Formula	Symmetry	System	Theory	Remark	Result	measured
Hf3Ni2PtZn3	P-62m	-	DFT (r2SCAN)	-	plasma frequency 3.97 eV; RMS Fermi velocity 4.09 ×10⁵ m/s; ρλ 13.4 ×10⁻¹⁶ Ω m²; minimum plasma frequency 3.31 eV; highest plasma frequency ω_p in any direction 5.03 eV; electrical resistivity times electron mean free path (ρ·λ) for transport along the best axis 8.53 ×10⁻¹⁶ Ω m²	-
RbCuPaS3	Cmcm, no. 63	-	r2SCAN+rVV10	-	hull distance 0.0 meV/atom; E_coh per atom 5.04 eV atom⁻¹; volumetric mass density 5.28 g/cm³; formation energy per atom including spin-orbit coupling -1.528 eV atom⁻¹	-
HfGe0.5Si1.5	Cmcm, no. 63	random substitutional alloy	DFT (r2SCAN)	-	volume per atom 16.6 A^3/atom	-
barium zincate (BaZnO2)	P3_121, no. 152	under uniaxial strain of -3.6% in the [0001] direction, other dimensions fixed	DFT (PBEsol)	-	strain energy per atom 9.184 meV/atom; σ_uniaxial (tensile > 0) -5.101 GPa	-
Nb5Mo	Cmmm, no. 65	-2.4% [010] uniaxial strain	DFT (r2SCAN)	-	longest center-to-vertex distance in the Mo coordination polyhedron 2.876 angstrom; mean transverse normal strain 0.699 %	-
CaAg2SiS4	I-42m, no. 121	-	DFT (PBEsol)	-	single-crystal elastic constant C13 53.17 GPa; single-crystal elastic constant C33 51.08 GPa; single-crystal elastic constant C44 16.84 GPa; VRH Poisson's ratio 0.415; polycrystalline longitudinal sound velocity 4.300 km/s; polycrystalline transverse sound velocity 1.637 km/s	-
Ta4FeB	P4/mcc	-	DFT (r2SCAN)	-	density of states at the Fermi level 0.49 per eV per atom	-
P4/mmm FeNi(100) on F-43m GaSb(110)	-	-	r2SCAN+rVV10	this method failed a lab check: work of separation	work of separation 2.91 J m⁻²	-
ZrNbC	P3m1, no. 156	periodic 3/3 multilayer	hybrid DFT (HSE06)	doubtful: it includes the strain energy of another functional's geometry	formation enthalpy -0.65 eV atom⁻¹	-
MgMnB2O5	P-1, no. 2	-	r2SCAN+U	-	average phonon frequency of the Mg atoms 316 cm-1; average phonon frequency of the Mn atoms 193 cm-1; average phonon frequency of the B atoms 903 cm-1; average phonon frequency of the O atoms 513 cm-1	-
Hg(SeH)Br	Cm, no. 8	-	r2SCAN+rVV10	-	electric field gradient V_zz at Br 36.8 ×10²¹ V/m²; η of the EFG at Br 0.30; magnitude of e²qQ/h at the Br site 275 MHz; frequency of the uppermost Br NQR line 139 MHz	-
KI	Pm-3m	-	hybrid DFT (HSE06)	-	calculated electronic band gap 4.41 eV	KI (rocksalt, Fm-3m): band gap = 6.3 eV (80 K, direct, Γ15(3/2)-Γ1 interband threshold, optical absorption)
CaZrSiGeO7	P1, no. 1	-2.4% (001) biaxial strain, out-of-plane dimension fixed	DFT (PBEsol)	doubtful: two programs disagree under PBEsol	strain energy per atom 14.75 meV/atom	-
Cs2AgCrS4	Fddd	-	r2SCAN+rVV10	-	magnetization M 0.12 μB per atom	-
C16H14N2O4S	P-1, no. 2	-	r2SCAN+rVV10	-	mean Bader basin volume V_Bader of C 9.8 Å3; mean Bader basin volume V_Bader of H 6.0 Å3; mean Bader basin volume V_Bader of O 18.8 Å3; mean Bader basin volume V_Bader of N 12.5 Å3; mean Bader basin volume V_Bader of S 5.6 Å3	-
rhombohedral Ni3S2(21-31)/tetragonal Ba4As2O(101) stack, coincidence cell 2	-	-	r2SCAN+rVV10 with HSE06 band edges	this method failed a lab check: a barrier's change between two metals on one substrate	φ_Bn 0.602 eV; φ_Bp 0.531 eV	-
YAgAl	P6_3/mmc, no. 194	-	BEEF-vdW	doubtful: the average over energy may be far from the value at the Fermi level itself, and can even change the other way	DOS near E_F (about ±0.2 eV) 0.698 states/eV per atom	-
LaY2RhPd2Si3	Amm2	-	mBEEF	-	volume per atom 18.9 A^3/atom	-
ZnAlF5·2H2O	Imma, no. 74	-	DFT (r2SCAN)	-	K_0 75 GPa	-
K2Cu3(SeO3)4	P-1, no. 2	-	DFT (r2SCAN)	-	shear modulus μ 17.2 GPa; Young's modulus E 42.8 GPa; Poisson's coefficient ν 0.25; volumetric mass density 4.18 g/cm³; bulk modulus 23.0 GPa; universal elastic anisotropy index 3.0	-
KLu5Se8	C2/m, no. 12	-	r2SCAN+rVV10 shifted to the HSE06 gap	-	refractive index in the long-wavelength limit 2.45; high-frequency dielectric constant 6.00; refractive index at a wavelength of 589 nm 2.62; birefringence Δn at long wavelengths 0.094; double refraction for 589 nm light 0.136; energy at which direct absorption first reaches 1 per micrometre 2.76 eV	-
C14H8N2O6U	P-1, no. 2	-	r2SCAN+rVV10	-	bulk modulus divided by modulus of rigidity 2.03; v_l 4.02 km/s; shear sound velocity 2.19 km/s; mean sound speed 2.44 km/s; θ_D 329 K; minimum lattice thermal conductivity κ_min 0.96 W m⁻¹ K⁻¹	-
Ti3SiC3	P6_3/mmc, no. 194	-	DFT (r2SCAN)	-	volumetric mass density 4.44 g/cm³; energy above the convex hull of competing phases 114 meV/atom; E_coh per atom 6.68 eV atom⁻¹; DOS at the Fermi level 0.42 per eV per atom	-
Zr3GeO8	Pmmm	-	r2SCAN+D3(BJ)	-	CBM effective mass 0.39 m_e	-
Cr2Mn	P-3m1, no. 164	(0001)-oriented surface, 12.2 Å slab	MEAM (force field)	-	surface formation energy 2.05 J m⁻²	-
NiGeF6	P-31c, no. 163	-	r2SCAN+U	-	m_e* (∥ ab) 10 m_e; conduction-band effective mass along c 21 m_e	-
NaLuTi2O6	Pmn2_1, no. 31	(210)-oriented surface	DFT (r2SCAN)	-	surface formation energy 1.16 J m⁻²	-
Cs5AuI4	I4/mmm, no. 139	-	DFT (r2SCAN)	-	wavenumber of the lowest-lying optical phonon at the Brillouin zone centre (negative if imaginary) 11.05 cm-1; average ε_∞ 2.766; long-wavelength index of refraction (isotropic average) 1.663; linear birefringence (e-ray index minus o-ray index) -0.003	-
Sr5SiSb2	Pnma, no. 62	-	r2SCAN+rVV10	-	electric field gradient V_zz at Si 2.93 ×10²¹ V/m²; η of the EFG at Si 0.80; electric field gradient V_zz at Sb 4.74 ×10²¹ V/m²; η of the EFG at Sb 0.92; magnitude of e²qQ/h at the Sb site 62.3 MHz; frequency of the uppermost Sb NQR line 16.7 MHz	-
Ba2Bi2O5	P2_1/c, no. 14	-	DFT (r2SCAN)	-	single-axis rms displacement u_rms (Ba, 298 K) 0.106 angstrom; single-axis rms displacement u_rms (Bi, 298 K) 0.091 angstrom; single-axis rms displacement u_rms (O, 298 K) 0.127 angstrom	-
W3TiC4	Amm2, no. 38	-	DFT (r2SCAN)	-	DOS near E_F (about ±0.2 eV) 0.554 states/eV per atom	-
TiTaMoGa	P4mm, no. 99	-	DFT (r2SCAN)	-	CIELAB lightness L* 80; color coordinate a* 1; color parameter b* -2; CIELAB chroma C* 2	-